DFT results

- O12 Sc1 W1 Y5 [P1]: r2SCAN+rVV10 (remark: doubtful) direction-averaged hole mass mh (harmonic mean) 2.600 mₑ
- wurtzite silver iodide: r2SCAN+rVV10 spontaneous polarization 21.8 μC/cm2, upper bound on the polarization switching barrier 33.6 meV per atom, polar double-well depth (upper bound) -9.2 meV per atom, upper bound on the ideal switching field 15.3 MV/cm, total-energy difference E(nonpolar reference) − E(polar) 33.6 meV per atom
- Fm-3m Al(110) on P63/m Si3N4(10-10), fit 2: r2SCAN+rVV10 minimum interfacial distance 2.03 Å, dipole-induced potential shift at the interface -0.282 eV
- Mg3 O6 W1 [R-3], p-type carriers: HSE06 + spin-orbit coupling (remark: The holes are so heavy that they may hop rather than move in bands, which the calculation assumes) maximum power factor per unit relaxation time (PF/τ) at 300 K 14 ×10¹⁰ W/(m K² s), maximum power factor per unit relaxation time (PF/τ) at 600 K 17 ×10¹⁰ W/(m K² s), maximum power factor per unit relaxation time (PF/τ) at 900 K 18 ×10¹⁰ W/(m K² s)